DFT results

BiAs3Te6 (P2_1/m, No. 11) by PET-MAD-S 1.6 (machine-learned potential) → unit cell volume (20 atoms) 681.5 Å³
Ca2HfBiO6 (C2/m, No. 12) by r²SCAN → volume of the unit cell 276.4 Å³, number of atoms in the cell 20
ErNiGe2 (Immm, No. 71) by PBE → unit cell volume (Z = 8) 562.2 Å³
Mg2Zn2SnSiO8 (C2/m, No. 12) by PBEsol → cell volume V 295.3 Å³, number of formula units Z 2, volume per atom 10.55 Å³